Simulation summary

With r²SCAN+rVV10, we obtain for C16H13NO3S2 (space group P2_1, no. 4) a minimum hydrogen–nitrogen bond distance d_min of 1.02 angstrom, a minimum carbon–hydrogen bond distance d_min of 1.08 angstrom, a minimum carbon–oxygen bond distance d_min of 1.23 angstrom, a closest C–C contact distance of 1.35 angstrom, a minimum oxygen–sulfur bond distance d_min of 1.43 angstrom and a minimum carbon–sulfur bond distance d_min of 1.71 angstrom.
With r²SCAN+rVV10, we obtain for C28H22Cl2CuN6O2S2 (space group P-1) a minimum carbon–hydrogen bond distance d_min of 1.08 angstrom, a minimum carbon–oxygen bond distance d_min of 1.27 angstrom, a minimum carbon–nitrogen bond distance d_min of 1.32 angstrom, a closest C–C contact distance of 1.37 angstrom, a minimum carbon–sulfur bond distance d_min of 1.76 angstrom and a minimum copper–nitrogen bond distance d_min of 1.97 angstrom.
With r²SCAN+rVV10, we obtain for Cs4In2S5 (space group P-1, no. 2) a minimum indium–sulfur bond distance d_min of 2.39 angstrom and a minimum cesium–sulfur bond distance d_min of 3.33 angstrom.
Calculations on Y4CuO7 (space group C2/m) with DFT-r2SCAN yield a minimum copper–oxygen bond distance d_min of 1.92 angstrom and a minimum yttrium–oxygen bond distance d_min of 2.19 angstrom.
With DFT-r2SCAN, we obtain for Ti4MoBi2 (space group I4/mcm, no. 140) a closest Mo–Mo contact distance of 2.56 angstrom, a minimum titanium–molybdenum bond distance d_min of 2.69 angstrom and a minimum titanium–bismuth bond distance d_min of 2.92 angstrom.
Calculations on Li3Ti3VO8 (space group C2/m, no. 12) with r²SCAN+U yield a minimum titanium–oxygen bond distance d_min of 1.96 angstrom, a minimum lithium–oxygen bond distance d_min of 2.10 angstrom and a minimum vanadium–oxygen bond distance d_min of 2.10 angstrom.
Calculations on C8H12ClNO2 (space group Cc, no. 9) with r²SCAN+rVV10 yield a minimum hydrogen–oxygen bond distance d_min of 0.98 angstrom, a minimum hydrogen–nitrogen bond distance d_min of 1.04 angstrom, a minimum carbon–hydrogen bond distance d_min of 1.08 angstrom, a minimum carbon–oxygen bond distance d_min of 1.23 angstrom, a closest C–C contact distance of 1.38 angstrom and a minimum hydrogen–chlorine bond distance d_min of 2.06 angstrom.
With DFT-r2SCAN, we obtain for NaCu4As2 (space group R-3m, no. 166) a minimum copper–arsenic bond distance d_min of 2.41 angstrom and a minimum sodium–arsenic bond distance d_min of 3.10 angstrom.
With r²SCAN+rVV10, we obtain for BaCuBiSb (space group P4/nmm, no. 129) a minimum copper–antimony bond distance d_min of 2.63 angstrom, a closest Bi–Bi contact distance of 3.22 angstrom and a minimum barium–antimony bond distance d_min of 3.51 angstrom.
Calculations on SrLa2Ta2N6 (space group I4/mmm, no. 139) with DFT-r2SCAN yield a minimum tantalum–nitrogen bond distance d_min of 1.91 angstrom, a minimum lanthanum–nitrogen bond distance d_min of 2.50 angstrom and a minimum strontium–nitrogen bond distance d_min of 2.74 angstrom.
With DFT-r2SCAN, we obtain for BaPd4Ga4 (space group I4/m, no. 87) a minimum palladium–gallium bond distance d_min of 2.45 angstrom and a minimum barium–gallium bond distance d_min of 3.55 angstrom.
Calculations on V6IrGa (space group Amm2) with DFT-r2SCAN yield a closest V–V contact distance of 2.54 angstrom, a minimum vanadium–gallium bond distance d_min of 2.55 angstrom and a minimum vanadium–iridium bond distance d_min of 2.58 angstrom.
With DFT-r2SCAN, we obtain for Y2Sc4C3Bi3 (space group C2/c, no. 15) a minimum scandium–carbon bond distance d_min of 2.30 angstrom, a minimum yttrium–carbon bond distance d_min of 2.47 angstrom and a minimum scandium–bismuth bond distance d_min of 3.20 angstrom.
With DFT-r2SCAN, we obtain for Y5ScRu6 (space group Immm, no. 71) a minimum yttrium–ruthenium bond distance d_min of 2.85 angstrom and a minimum scandium–ruthenium bond distance d_min of 2.86 angstrom.
With r²SCAN+U+rVV10, we obtain for KCu2TeCl8 (space group P-1, no. 2) a minimum copper–chlorine bond distance d_min of 2.22 angstrom, a minimum tellurium–chlorine bond distance d_min of 2.50 angstrom and a minimum potassium–chlorine bond distance d_min of 3.07 angstrom.
Calculations on LaY7O12 (space group I2_12_12_1, no. 24) with DFT-r2SCAN yield a minimum yttrium–oxygen bond distance d_min of 2.23 angstrom and a minimum lanthanum–oxygen bond distance d_min of 2.35 angstrom.
With DFT-r2SCAN, we obtain for Mo5Cr4 (space group I4/mmm, no. 139) a closest Mo–Mo contact distance of 2.61 angstrom and a closest Cr–Cr contact distance of 2.62 angstrom.
With r²SCAN+rVV10, we obtain for BiIn2GaS6 (space group P2_1/m, no. 11) a minimum gallium–sulfur bond distance d_min of 2.24 angstrom, a minimum indium–sulfur bond distance d_min of 2.54 angstrom and a minimum bismuth–sulfur bond distance d_min of 2.66 angstrom.
With DFT-r2SCAN, we obtain for Cs3B6H12S4Br (space group P6_3mc, no. 186) a minimum boron–hydrogen bond distance d_min of 1.21 angstrom, a minimum boron–sulfur bond distance d_min of 1.92 angstrom, a minimum cesium–hydrogen bond distance d_min of 3.11 angstrom and a minimum cesium–bromine bond distance d_min of 3.61 angstrom.
Calculations on Sr2Cu2In (space group C2/c, no. 15) with DFT-r2SCAN yield a closest Cu–Cu contact distance of 2.52 angstrom, a minimum copper–indium bond distance d_min of 2.81 angstrom and a minimum strontium–copper bond distance d_min of 3.22 angstrom.
With DFT-r2SCAN, we obtain for Hf5Ge4 (space group Pnma, no. 62) a closest Ge–Ge contact distance of 2.63 angstrom and a minimum hafnium–germanium bond distance d_min of 2.64 angstrom.
With r²SCAN+rVV10, we obtain for LaY2As2 (space group P4/mbm, no. 127) a minimum yttrium–arsenic bond distance d_min of 2.99 angstrom and a minimum lanthanum–arsenic bond distance d_min of 3.07 angstrom.
Calculations on MnPdAs (space group P-62m, no. 189) with DFT-r2SCAN yield a minimum palladium–arsenic bond distance d_min of 2.49 angstrom and a minimum manganese–arsenic bond distance d_min of 2.69 angstrom.
Calculations on Ca14Si19 (space group R-3c, no. 167) with DFT-r2SCAN yield a closest Si–Si contact distance of 2.34 angstrom and a minimum calcium–silicon bond distance d_min of 2.90 angstrom.